compound	space group	case	method	off-diagonal share of the phonon thermal conductivity at 300 K from r2SCAN Boltzmann transport with one atomic species assigned a different mass [%]	Γ_4ph/Γ_total of heat-carrying phonons at 300 K (r2SCAN, BTE, mass of one element changed) [%]	mean free path above which phonons carry half of the heat at 300 K (Boltzmann transport equation, r²SCAN, altered mass for one element) [nm]	κph,a (300 K, r2SCAN BTE, modified mass for one atomic species) [W/(m K)]	phonon thermal conductivity along the b axis at T = 300 K from r²SCAN Boltzmann transport calculations with the mass of one atomic species modified [W/(m K)]	c-axis lattice thermal conductivity at 300 K from the Boltzmann transport equation in r2SCAN with the atomic mass of one element altered [W/(m K)]
K2CuNbSe4	#70	temperature: 300, mass of: K, mass: 85.5	Boltzmann equation in r2SCAN, with K's mass set to 85.5	28.11	24.2	2.7	0.82	0.31	0.23
Ag2BeSnS4	#82	temperature: 300, grain: 20, mass of: Be, mass: 112.0	Boltzmann equation in r2SCAN, with Be's mass set to 112	9.20	29.2	20.2	1.26	1.26	1.12
CuIn3P2S2	#115	temperature: 300, mass of: S, mass: 127.6	Boltzmann equation in r2SCAN, with S's mass set to 127.6	1.43	17.6	66.2	6.72	6.72	4.21
Y4Zr3O12	#2	temperature: 300, grain: 20, mass of: Y, mass: 45.0	Boltzmann equation in r2SCAN, with Y's mass set to 45	9.39	3.6	50.4	6.06	7.50	5.42